{"formula": "Cs2Ca2NpO6", "sg": "C2/m, #12", "xc": "r2SCAN+U", "nearest-neighbour bond length d(Np–O) [Å]": 2.08, "nearest-neighbour bond length d(Ca–O) [Å]": 2.37, "nearest-neighbour bond length d(Cs–O) [Å]": 3.02}
{"formula": "Ba6Ca7", "sg": "R-3m", "xc": "DFT (r2SCAN)", "smallest calcium–calcium separation d_min [Å]": 3.86, "smallest barium–barium separation d_min [Å]": 4.02, "nearest-neighbour bond length d(Ba–Ca) [Å]": 4.28}
{"formula": "Li2Sc2USe6", "sg": "C2/m, #12", "xc": "DFT (r2SCAN)", "nearest-neighbour bond length d(Sc–Se) [Å]": 2.70, "nearest-neighbour bond length d(Li–Se) [Å]": 2.75, "nearest-neighbour bond length d(U–Se) [Å]": 2.81}
{"formula": "CsLi2SeBr", "sg": "I4mm, #107", "xc": "r2SCAN+rVV10", "nearest-neighbour bond length d(Li–Se) [Å]": 2.48, "nearest-neighbour bond length d(Li–Br) [Å]": 2.67, "nearest-neighbour bond length d(Cs–Se) [Å]": 3.71}
{"formula": "CaLaPt5Ge2", "sg": "P4/mmm, #123", "xc": "DFT (r2SCAN)", "nearest-neighbour bond length d(Pt–Ge) [Å]": 2.46, "nearest-neighbour bond length d(La–Pt) [Å]": 3.02, "smallest platinum–platinum separation d_min [Å]": 3.02, "nearest-neighbour bond length d(Ca–Pt) [Å]": 3.26}
{"formula": "WPt5", "sg": "P-62m, #189", "xc": "DFT (r2SCAN)", "smallest platinum–platinum separation d_min [Å]": 2.73, "nearest-neighbour bond length d(W–Pt) [Å]": 2.77}
{"formula": "Ba2MgZn4Al3", "sg": "P-4m2, #115", "xc": "DFT (r2SCAN)", "nearest-neighbour bond length d(Zn–Al) [Å]": 2.66, "nearest-neighbour bond length d(Mg–Zn) [Å]": 2.73, "nearest-neighbour bond length d(Ba–Al) [Å]": 3.51}
{"formula": "BaRuIrSi2", "sg": "I-4m2, #119", "xc": "DFT (r2SCAN)", "nearest-neighbour bond length d(Ir–Si) [Å]": 2.36, "nearest-neighbour bond length d(Ru–Si) [Å]": 2.36, "nearest-neighbour bond length d(Ba–Si) [Å]": 3.48}